DFT results

DFT (r2SCAN) predicts that Bi16Cu4Li6Mg5Ni14 (space group R-3m, #166) has a magnetic moment of 0.00 Bohr magnetons per atom.
hybrid DFT (HSE06) gives LaRu2FeO6 (space group R3) (+2.4% biaxial strain in the (0001) plane) a magnetic moment of 0.70 Bohr magnetons per atom.
DFT (PBEsol) gives Y2PtO5 (space group C2/m) a magnetic moment of 0.00 Bohr magnetons per atom.
RS-DDH predicts that BrCl5Fr2Mn2 (space group Amm2, #38) (uniaxial [100] strain of +2.4%) (remark: not the ground state) has a magnetic moment of 1.00 Bohr magnetons per atom.
DFT (r2SCAN) gives Ag2F9HgRb3 (space group P-3m1, #164) a magnetic moment of 0.00 Bohr magnetons per atom.
AM05 gives FeNi2Te4 (space group C2/m) (+1% biaxial strain in the (100) plane) a magnetic moment of 0.11 Bohr magnetons per atom.
DFT (r2SCAN) gives CoNb4Si (space group P4/mcc, #124) a magnetic moment of 0.00 Bohr magnetons per atom.
DFT (r2SCAN) gives Li3Sc3Se8U (space group R-3m, #166) a magnetic moment of 0.00 Bohr magnetons per atom.
r²SCAN+rVV10 gives O2PtRb3 (space group Pnnm, #58) a magnetic moment of 0.00 Bohr magnetons per atom.
DFT (r2SCAN) predicts that CuGaGeNi (space group Pmc2_1, #26) has a magnetic moment of 0.00 Bohr magnetons per atom.
r²SCAN+rVV10 gives In2K2Te3 (space group C2/m, #12) a magnetic moment of 0.00 Bohr magnetons per atom.
DFT (r2SCAN) predicts that Ag5Ti (space group Cmmm, #65) (cell parameters taken from MnAg5) has a magnetic moment of 0.27 Bohr magnetons per atom.
DFT (r2SCAN) predicts that B2Ir3Sc (space group P6/mmm, #191) has a magnetic moment of 0.00 Bohr magnetons per atom.
HSEsol gives B8Ba24CuO24Sb7 (space group P-3m1, #164) a magnetic moment of 0.01 Bohr magnetons per atom.
DFT (r2SCAN) predicts that AlLiN4W2 (space group P-3m1, #164) has a magnetic moment of 0.00 Bohr magnetons per atom.
DFT (r2SCAN) predicts that Yb2O2(CO3) (space group Cmcm) has a magnetic moment of 0.00 Bohr magnetons per atom.